Computed values

Formula	Space group	Case	Functional	Result
NaAg2BiCl6	#148	temperature: 300	self-consistent phonons (a learned potential corrected by PBEsol, on DFT's structure as the potential relaxed it when warm)	minimum static SCPH frequency in the superlattice at 300 K with a PBEsol-corrected potential 12 cm-1; static frequency ω of the lowest-lying unit-cell-doubling phonon at T = 300 K by SCPH on a PBEsol-corrected potential 13 cm-1; static frequency of the lowest zone-centre optic mode at 300 K from SCPH using a potential corrected to PBEsol 23 cm-1; anharmonicity measure σ^A at 300 K (SCPH, structure relaxed with a PBEsol-corrected MLIP) 0.48; average atomic volume at 300 K calculated within SCPH on a PBEsol-corrected potential 27.04 Å³ per atom; vibrational free energy at 300 K (SCPH, PBEsol-corrected ML potential) -60.2 meV/atom
NaAg2SbCl6	#148	temperature: 300	self-consistent phonons (a learned potential corrected by PBEsol, on DFT's structure as the potential relaxed it when warm)	minimum static SCPH frequency in the superlattice at 300 K with a PBEsol-corrected potential 7 cm-1; static frequency ω of the lowest-lying unit-cell-doubling phonon at T = 300 K by SCPH on a PBEsol-corrected potential 7 cm-1; static frequency of the lowest zone-centre optic mode at 300 K from SCPH using a potential corrected to PBEsol 23 cm-1; static SCPH frequency of the lowest Γ-point optical mode (when that mode is polar) at 300 K with a PBEsol-corrected potential 23 cm-1; anharmonicity measure σ^A at 300 K (SCPH, structure relaxed with a PBEsol-corrected MLIP) 0.50; average atomic volume at 300 K calculated within SCPH on a PBEsol-corrected potential 26.58 Å³ per atom
CsRbNa2(O2)2	#164	temperature: 300	self-consistent phonons (a learned potential corrected by PBEsol, on DFT's structure as the potential relaxed it when warm)	minimum static SCPH frequency in the superlattice at 300 K with a PBEsol-corrected potential 28 cm-1; static frequency ω of the lowest-lying unit-cell-doubling phonon at T = 300 K by SCPH on a PBEsol-corrected potential 28 cm-1; static frequency of the lowest zone-centre optic mode at 300 K from SCPH using a potential corrected to PBEsol 44 cm-1; static SCPH frequency of the lowest Γ-point optical mode (when that mode is polar) at 300 K with a PBEsol-corrected potential 44 cm-1; anharmonicity measure σ^A at 300 K (SCPH, structure relaxed with a PBEsol-corrected MLIP) 0.39; average atomic volume at 300 K calculated within SCPH on a PBEsol-corrected potential 17.95 Å³ per atom
RbCaI3	#167	temperature: 300	self-consistent phonons (a learned potential corrected by PBEsol, on DFT's structure as the potential relaxed it when warm)	minimum static SCPH frequency in the superlattice at 300 K with a PBEsol-corrected potential -4 cm-1; static frequency ω of the lowest-lying unit-cell-doubling phonon at T = 300 K by SCPH on a PBEsol-corrected potential 4 cm-1; static frequency of the lowest zone-centre optic mode at 300 K from SCPH using a potential corrected to PBEsol -4 cm-1; anharmonicity measure σ^A at 300 K (SCPH, structure relaxed with a PBEsol-corrected MLIP) 0.44; average atomic volume at 300 K calculated within SCPH on a PBEsol-corrected potential 44.22 Å³ per atom; vibrational free energy at 300 K (SCPH, PBEsol-corrected ML potential) -102.4 meV/atom